Calculated properties

Sr7Ag2Al6F34 [C2/m] | HSE06 | computed direct band gap: 5.32 eV | computed energy gap including spin-orbit interaction: 5.23 eV
monoclinic LaAuTe2 [#6] | r2SCAN+rVV10 | computed direct band gap: 0.65 eV | computed energy gap including spin-orbit interaction: 0.24 eV
monoclinic K6OI2Cl2 [#12] | HSE06 | computed direct band gap: 3.00 eV | computed energy gap including spin-orbit interaction: 3.00 eV | computed spin-orbit-corrected direct band-gap energy: 3.00 eV
orthorhombic K2NaLiSe2 [#72] | HSE06 | computed direct band gap: 3.32 eV | computed energy gap including spin-orbit interaction: 3.19 eV | computed spin-orbit-corrected direct band-gap energy: 3.19 eV
ZnFeO2 [P-4m2] | PBE0 | computed direct band gap: 1.60 eV | ρ: 5.24 g/cm³ | E_compound − E_competing phases: 25 meV per atom
monoclinic CsRbZrO3 [#15] | HSE06 | computed direct band gap: 4.94 eV | computed energy gap including spin-orbit interaction: 4.94 eV
orthorhombic YAgSnS3 [#62] | HSE06 | computed direct band gap: 1.83 eV | computed energy gap including spin-orbit interaction: 1.80 eV | computed spin-orbit-corrected direct band-gap energy: 1.82 eV
monoclinic Ba3Ge2As4 [#15] | HSE06 | computed direct band gap: 0.35 eV | computed energy gap including spin-orbit interaction: 0.32 eV | computed spin-orbit-corrected direct band-gap energy: 0.34 eV